{"compound": "CaMgTeSe", "space_group": "P63mc, #186", "method": "r²SCAN+rVV10", "cell volume V [Å³]": 206.7, "number of formula units Z": 2, "volume per atom [Å³]": 25.84}
{"compound": "Fe3Mo3Co", "space_group": "I4mm, #107", "method": "EAM (force field)", "cell volume V (14 atoms) [Å³]": 187.0}
{"compound": "BaLaFeBiO6", "space_group": "Cm, #8", "method": "SevenNet-0 (machine-learned potential)", "cell volume V [Å³]": 296.4, "number of formula units Z": 2}
{"compound": "TaS2", "space_group": "Pnnm", "method": "PBEsol", "cell volume V [Å³]": 114.0, "number of atoms in the cell": 6, "volume per atom [Å³]": 19.00}